First-principles data

crystal  space group  theory  remark  result
Zn2CdP2  #111  PBEsol  -  cell volume V (Z = 2) 194.5 Å³
Bi2Pt2Pd  #166  LDA  -  cell volume V (hexagonal axes, 15 atoms) 308.3 Å³; volume per atom 20.56 Å³
InS  Pnnm  PBEsol  doubtful: it relaxed to a cell whose proportions differ from the given one's by over 8%  cell volume V (Z = 4) 184.6 Å³
VB4  #12  LDA  -  cell volume V (10 atoms) 76.41 Å³
VNiOF5  #2  r²SCAN+U+rVV10  -  cell volume V (Z = 2) 183.0 Å³
Al5GaP6  #8  SevenNet-0 (machine-learned potential)  -  cell volume V 500.6 Å³; number of formula units Z 2
SnCs2GeBr6  #123  PBEsol  -  cell volume V 355.8 Å³; number of formula units Z 1
In4Ni2Pt2Lu  #194  PBE  -  cell volume V (18 atoms) 344.7 Å³
Zn2AgCu  #225  HISS  -  cell volume V 231.1 Å³; number of atoms in the cell 16
Na3LiSr2O4  Cm  r2SCAN  -  cell volume V 290.8 Å³; number of atoms in the cell 20
InYGe2O7  #5  SevenNet-0+D3(BJ) (machine-learned potential)  -  cell volume V (22 atoms) 300.1 Å³; volume per atom 13.64 Å³
Ag3Cd2  #71  r2SCAN  -  cell volume V (10 atoms) 184.1 Å³
MoV2O8  #11  r²SCAN+rVV10  -  cell volume V 284.0 Å³; number of atoms in the cell 22; volume per atom 12.91 Å³
HfRuN2  P3m1  RPBE  -  cell volume V (4 atoms) 48.20 Å³; volume per atom 12.05 Å³
Ga2Co2S5  #194  r²SCAN+rVV10  -  cell volume V 315.8 Å³; number of atoms in the cell 18
Au3Ag2Sn  C2/m  MACE-MPA-0 (machine-learned potential)  -  cell volume V 230.1 Å³; number of atoms in the cell 12